Simulation summary

Task: estimate the r2SCAN result for orthorhombic Ni8AlGe2 (space group Immm).
Answer: formation energy -0.3 eV/atom

Task: estimate the r2SCAN result for trigonal SrAs2O6 (space group P-31m).
Answer: formation energy -1.9 eV/atom